Simulation summary

PBEsol run on V3Mo3Sb2 (R32) (remark: without LO-TO splitting) finished: highest zone-center phonon = 268 cm-1
HSE06 run on CaAgNiF6 (C2/c) finished: computed band gap = 1.88 eV
HSE06 run on ZrNCl, substitutional oxygen impurity at the nitrogen site (O_N) in a sheet, 1 of 8 replaced finished: computed widest gap near the Fermi level = 3.073 eV, computed gap between filled and empty levels = 0.000 eV
r2SCAN+rVV10 run on monoclinic CH4LaNaO7P2 (P21/c, No. 14) finished: field gradient Vzz (Na) = -0.90 ×10²¹ V/m², field gradient's asymmetry (Na) = 0.83, quadrupole coupling size (Na) = 2.25 MHz, highest NQR line (Na) = 1.25 MHz, field gradient Vzz (La) = 8.35 ×10²¹ V/m², field gradient's asymmetry (La) = 0.18
r2SCAN run on orthorhombic MoPd4Cu (Pmmm, No. 47) finished: plasma frequency = 5.04 eV, rms Fermi velocity = 4.98 ×10⁵ m/s, resistivity times mean free path = 10.3 ×10⁻¹⁶ Ω m², lowest plasma frequency = 4.04 eV, highest plasma frequency = 6.35 eV, resistivity times mean free path along best axis = 6.88 ×10⁻¹⁶ Ω m²
r2SCAN run on tetragonal SmCu2Sn2 (001) (P4/nmm, No. 129), top layer Cu, then 2 Sn finished: work function = 4.06 eV
PET-MAD-S 1.6 (machine-learned potential) run on tetragonal CdY2Ag (P4/mmm, No. 123) finished: shear modulus (Hill average) = 29.21 GPa, Young's modulus (Hill average) = 75.98 GPa, elastic constant C11 = 90.24 GPa, elastic constant C12 = 49.30 GPa, elastic constant C13 = 50.71 GPa, elastic constant C33 = 89.79 GPa
r2SCAN run on cubic TaCoSn (F-43m, No. 216), cell parameters taken from VCoSn finished: lowest optical phonon at the zone centre (negative if imaginary) = 211.6 cm⁻¹